Computed values

r²SCAN run on K3Ni2F9 (P63/mmc) (remark: another spin order may be lower) finished: net moment per formula unit = 2.00 μB
PBEsol run on Fe3Ag3Sb2 (P4mm) (remark: another spin order may be lower) finished: net moment per formula unit = 6.92 μB